MgCuP (space group Pnma, No. 62), neutral P monovacancy, P-rich chemical potentials by r²SCAN -> defect formation energy 2.9 eV
V₅Ge (space group Cmmm, No. 65) by PBEsol (remark: without LO-TO splitting) -> top optical phonon 328 cm-1
LaSb₅O₁₂ (space group R3̄m, No. 166), O monovacancy, 18h site at (0.13, 0.87, 0.72), under the most favorable growth conditions for the defect by r2SCAN with HSE06 band edges (remark: further charges may be stable) -> formation energy with Fermi level in mid gap 1.41 eV
cubic HfMo₂(111) on a cubic ZrMo₂(111) substrate by r2SCAN+rVV10 -> work of separation 6.62 J/m², shortest distance across 2.65 Å, contact potential -1.07 eV
Fe4CoAs4 (space group I4/m) by r²SCAN -> density 6.89 g/cm³, energy above competing phases 103 meV/atom, cohesive energy 3.93 eV/atom, states at Fermi level 0.34 per eV per atom
Ta₄NiIr (space group I422, No. 97) by r²SCAN -> reflectance (450 nm) 57 %, reflectance (550 nm) 57 %, reflectance (633 nm) 58 %, reflectance (650 nm) 58 %
RbZnRuCl6 (space group P312) by r2SCAN+rVV10 -> hole mass (in the ab plane) 13 m_e, hole mass (along c) 26 m_e
C₂₀H₁₀N₂ (space group P1̄, No. 2), pressure: 6 GPa by SCC-DFTB+LJ (tight binding) (remark: doubtful) -> mean electron mass 7.07 m_e